| compound | symmetry | system | functional | remark | result |
|---|---|---|---|---|---|
| AlZr₄C₃ | P6₃/mmc | - | DFT-r2SCAN | - | spectral bandwidth of optical hyperbolicity 0.00 eV; chroma 3; L* 74; red–green coordinate a* 3; colour coordinate b* 2; lowest of the three principal plasma energies 1.62 eV |
| Na7O2I3 | I4/mmm | - | DFT-r2SCAN | - | enthalpy of formation -1.45 eV atom⁻¹ |
| MgBiLiF₆ | P3̄1c | - | DFT-r2SCAN | - | conduction-band density-of-states effective mass 3.1 mₑ; effective density of states in the conduction band at 300 K 1.4e+20 cm^-3; energy separation between the two lowest conduction bands 0.41 eV; hole effective mass mh* 1.5 mₑ; valence-band density-of-states effective mass 2.4 mₑ; valence band effective density of states Nv at 300 K 9.5e+19 cm^-3 |
| La3NiPt | C2/m | - | DFT-r2SCAN | - | nearest-neighbour Ni–Ni distance 2.63 Å; La–Ni nearest-neighbor distance 2.74 Å; La–Pt nearest-neighbor distance 2.91 Å |
| Y2CSe | R-3m | temperature: 600, bands: hse06 | Boltzmann transport with scattering in proportion to the density of states (r2SCAN's bands fitted to HSE06's, with spin-orbit coupling) | - | undoped Seebeck coefficient at 600 K (scattering rate proportional to the DOS) 0.0 μV/K |
| junction between Ga0.6875Al0.3125As and In0.25Al0.75As0.6875P0.3125 (substrate: Ga0.6875Al0.3125As(001)) | - | - | HSE06+SOC | - | CBO (In0.25Al0.75As0.6875P0.3125 − Ga0.6875Al0.3125As) -0.106 eV; VBO (Ga0.6875Al0.3125As − In0.25Al0.75As0.6875P0.3125) 0.316 eV; calculated band gap Eg of Ga0.6875Al0.3125As 1.713 eV; calculated band gap Eg of In₀.₂₅Al₀.₇₅As₀.₆₈₇₅P₀.₃₁₂₅ 1.923 eV |
| Sn₂In₃AgAu₃ | C222₁ | - | DFT-r2SCAN | - | enthalpy of formation -0.18 eV atom⁻¹ |
| (001)-oriented RbZn₂HP₂O₈ surface | P1̄ | top layer H, then O and PO | DFT-r2SCAN | - | isotropic part of the surface stress tensor (positive for tension) 0.2 N/m |
| W5Mn | Cmmm | - | DFT-r2SCAN | - | N(EF) with SOC 0.56 per eV per atom; E_coh with spin-orbit coupling 6.76 eV atom⁻¹ |
| Ag₅CsF₈ | C2/m | - | DFT-HSE06 | - | calculated band gap in one spin channel 3.43 eV |
| ordered BeSiAs₀.₅P₁.₅ | C2 | - | DFT-r2SCAN | - | elastic shear modulus 73.2 GPa; elastic modulus (E) 175 GPa; transverse contraction ratio 0.20; volumetric mass density 2.92 g/cc; B 95.6 GPa; AU 0.27 |
| OsNa₃N₂ | P2₁/c | - | DFT-r2SCAN | - | electron occupation of the 5d subshell per osmium atom 6.2; Os 5d-band center vs. VBM (occupied states) -3.67 eV; electron occupation of the 2p subshell per nitrogen atom 4.2; N 2p-band center vs. VBM (occupied states) -4.18 eV |
| NiPtRu₄ | Cmmm | - | DFT-r2SCAN | - | enthalpy of formation 0.06 eV atom⁻¹ |
| Fm-3m BaSe(100) on Fm-3m CaSe(100) | - | - | r2SCAN+rVV10 with HSE06 band edges | - | VBO (BaSe − CaSe) -0.134 eV; CBO (BaSe − CaSe) -0.313 eV |
| Na₃B₃O₈H₄ | Cc | valence-band holes | HSE06+SOC | The holes are so heavy that they may hop rather than move in bands, which the calculation assumes | peak relaxation-time-normalized power factor at 300 K 6.5 ×10¹⁰ W/(m K² s); peak relaxation-time-normalized power factor at 600 K 5.3 ×10¹⁰ W/(m K² s); peak relaxation-time-normalized power factor at 900 K 4.3 ×10¹⁰ W/(m K² s) |
| ScHf3Zn4 | Pmmm | - | DFT-r2SCAN | - | plasma frequency 3.03 eV; RMS Fermi velocity 3.24 ×10⁵ m/s; ρλ 19.7 ×10⁻¹⁶ Ω m²; ħω_p,min 2.64 eV; ωp,max 3.28 eV; resistivity–mean free path product along the best axis 17.5 ×10⁻¹⁶ Ω m² |